First-principles data

Al5InN4As2 (R3, no. 146) (+2.4% biaxial strain in the (0001) plane) was studied in DFT (PBEsol), where its atomic volume equals 16.3 Å3/atom.
TiVBr6 (P-31m) was studied in rVV10, where its atomic volume equals 28.2 Å3/atom.
Within DFT (r2SCAN), Pt5Rh4Ti4 (I4/m, no. 87) is found to have an atomic volume of 14.8 Å3/atom.
Within r²SCAN+rVV10, BiHgAs (P3m1, no. 156) is found to have an atomic volume of 27.4 Å3/atom.
Within DFT (r2SCAN), RuCaSr2O6 (I4/m, no. 87) is found to have an atomic volume of 13.5 Å3/atom.
Within DFT (r2SCAN), MnZnCuCaSe4 (Cm, no. 8) is found to have an atomic volume of 23.1 Å3/atom.
Au5CaSi2 (Immm, no. 71) was studied in DFT (LDA), where its atomic volume equals 18.1 Å3/atom.
Within PET-OMat-S (machine-learned potential), Sc8Si3C3 (C2, no. 5) is found to have an atomic volume of 17.4 Å3/atom.